formula, symmetry, theory, result
LaAu2Zn4, Cmmm, DFT (r2SCAN), Fermi-level DOS including spin-orbit effects 0.40 per eV per atom
HfMnSi2, Immm, DFT (r2SCAN), Fermi-level DOS including spin-orbit effects 0.36 per eV per atom; cohesive energy with SOC 5.25 eV/atom
Ac2PaN4, Pbam, DFT (r2SCAN), Fermi-level DOS including spin-orbit effects 0.69 per eV per atom
Ca2Cu4SbAs3, P-4m2, DFT (r2SCAN), Fermi-level DOS including spin-orbit effects 0.23 per eV per atom